Simulation summary

GGA-PBEsol run on SrPd5 [F-43m] finished: volume of the conventional unit cell = 419.3 Å³, number of atoms in the cell = 24, volume per atom = 17.47 Å³
rigid-ion Morse (force field) run on cubic spinel CoFe2O4 finished: cell volume = 577.2 Å³, number of atoms in the cell = 56, volume per atom = 10.31 Å³
RPBE run on trigonal AgInS2 [P3m1] finished: unit cell volume (4 atoms) = 108.2 Å³
r²SCAN run on La2Zn3AlGe4 [P-4m2] finished: unit cell volume (10 atoms) = 202.6 Å³
r2SCAN+rVV10 run on orthorhombic Mg2ZnO3 [Cmc21] finished: unit cell volume = 281.0 Å³, number of atoms in the cell = 24
GGA-PBEsol run on tetragonal Mg3Zn3Y4Mn2 [I4/mmm] finished: volume of the conventional unit cell = 498.5 Å³, number of formula units Z = 2
SCAN run on MgYAg2 [P4/mmm] finished: unit cell volume = 82.51 Å³, number of atoms in the cell = 4
HISS run on cubic ordered In0.75Ga0.25N [P-43m] finished: unit cell volume = 112.3 Å³, number of atoms in the cell = 8
MACE-MPA-0 (machine-learned potential) run on tetragonal SnSiO4 [I-4] finished: volume of the unit cell = 223.1 Å³, number of formula units Z = 2, volume per atom = 18.60 Å³
r²SCAN run on orthorhombic KSiBO4 [Pna21] finished: cell volume V (28 atoms) = 335.4 Å³
r²SCAN run on 4H-Cu [P63/mmc] finished: cell volume V = 45.79 Å³, number of atoms in the cell = 4, volume per atom = 11.45 Å³
LDA run on monoclinic ordered In0.5Ga0.25Al0.25P [Pm] finished: unit-cell volume (8 atoms) = 178.5 Å³, volume per atom = 22.31 Å³
PET-OMAD-S (machine-learned potential) run on HfW3C2 [P63/mmc] finished: unit-cell volume = 158.1 Å³, number of formula units Z = 2
GGA-PBEsol run on hexagonal TaTiIr6 [P-6m2] finished: unit cell volume (8 atoms) = 115.1 Å³, volume per atom = 14.38 Å³
BLYP run on tetragonal Ir5Pd [P4/mmm] finished: cell volume V (6 atoms) = 92.54 Å³
PET-OMat-S (machine-learned potential) run on rhombohedral NaBiSTe [R3m] finished: volume of the conventional unit cell (hexagonal axes) = 347.8 Å³, number of atoms in the cell = 12, volume per atom = 28.98 Å³